## Hf0.62Zr0.38Ox glass
r2SCAN+rVV10 results
remark: a learned potential made the glass; this method failed its lab check; its conductivities tend to be low
Allen-Feldman thermal conductivity at 300 K: 0.894 W/(m K)
thermal diffusivity at 300 K: 0.355 mm²/s

## BaPt5Ge2 (space group Immm)
DFT-r2SCAN results
electrons per atom (filled shells, Ge 4p): 2.9
band centre from the Fermi level (filled shells, Ge 4p): -4.70 eV

## ordered GaP0.25Sb0.75 (space group P-4m2)
DFT-r2SCAN results
volume: 26.5 Å³ per atom

## chalcopyrite cadmium germanium arsenide
PBEsol+D3(BJ) results
volume: 24.4 Å³ per atom

## scheelite-type potassium pertechnetate
DFT-r2SCAN results
formation energy: -1.85 eV per atom
lab value: formation enthalpy = -1035.1 kJ/mol (298 K)

## LaY2LuO6 (space group P3m1), biaxially strained by -1.5% in the (0001) plane
DFT-r2SCAN results
volume: 13.9 Å³ per atom

## Y4Ag2InAl (space group R-3m)
DFT-r2SCAN results
permittivity at 633 nm (ε1): -1.1
permittivity at 633 nm (ε2): 15

## Hf3Re2Tl (space group P4/mmm)
DFT-r2SCAN results
electrons per atom (filled shells, Tl 6p): 2.4
band centre from the Fermi level (filled shells, Tl 6p): -3.01 eV

## ordered In0.625Ga0.375Te (space group Pm), biaxially strained by +1.5% in the (001) plane
DFT-PBEsol results
remark: doubtful
energy relative to the unstrained cell: 3.437 meV/atom

## TiNbVIr (space group F-43m), (110) slab, 10.9 Å thick layer
DFT-PBEsol results
work function: 4.50 eV

## trirutile Al2TeO6, 300 K
DFT-r2SCAN results
cubic forces at classical thermal displacements percent of harmonic: 11
four phonon percent of heat carrying phonons scattering: 2
tunnelling percent of conductivity: 1

## K3LiGe2Si2 (space group Pnma), (001) slab
DFT-r2SCAN results
surface ionization energy: 2.35 eV

## Sn2H2Cl4 (space group P21/c), at 0.5 GPa
HSE06+BSE results
binding energy of the lowest direct exciton: 0.830 eV
energy of the lowest bright exciton: 3.561 eV
refractive index at 589 nm with excitons: 2.129

## RbK3Au2Bi2 (space group Pm)
r2SCAN+rVV10 results
field gradient Vzz (Rb): -2.08 ×10²¹ V/m²
field gradient's asymmetry (Rb): 0.25
quadrupole coupling size (Rb): 6.71 MHz
highest NQR line (Rb): 3.39 MHz

## C22H28CoN2O10 (space group P-1)
r2SCAN+rVV10 results
elastic constant (C45): -1.8 GPa
elastic constant (C46): -1.5 GPa
elastic constant (C56): -0.5 GPa

## Ag6SiO4(SeO4) (space group I41/amd), Cl_O, 16h site at (0, 0.06, 0.82)
DFT-HSE06 results
transition level above valence band (+1/0): 0.65 eV
transition level below conduction band (+1/0): 0.16 eV